DFT results

compound  symmetry  functional  remark  result  lab value
ZrTaNb2N4  P4mm  r2SCAN  -  formation energy -1.3 eV per atom  -
LuZn₂Al  Fm-3m, No. 225  PBE  -  formation energy -0.3 eV per atom  -
K₂Pb₂Te₃  I2₁3, No. 199  HSE06  -  calculated least direct gap 1.74 eV  -
BaZrTeS₂  P4/nmm, No. 129  r2SCAN+rVV10  -  net magnetic moment 0.0 μB per atom  -
Dy₂NiO₄  Cmce, No. 64  r2SCAN+U  4f moments left out  net magnetic moment 0.0 μB per atom  -
ZrRuPtSi₂  I-4m2, No. 119  PBEsol  -  resistivity times mean free path, ρλ (in the basal plane) 16.16 10⁻¹⁶ Ω m²; resistivity times mean free path, ρλ (along c) 9.209 10⁻¹⁶ Ω m²; Poisson's ratio (Hill average) 0.293; longitudinal speed of sound in a polycrystal 5.971 km/s; transverse speed of sound in a polycrystal 3.228 km/s; elastic Debye temperature 431.5 K  -
hexagonal cesium cadmium bromide  -  r2SCAN+rVV10  -  density 4.79 g/cm³; energy above competing phases -19 meV/atom; cohesive energy 2.81 eV/atom  density 4.77 g/cm³ (hexagonal)
BaAg₂Sb₂  I4/mmm, No. 139  r2SCAN+rVV10  -  calculated band gap 0.0 eV  -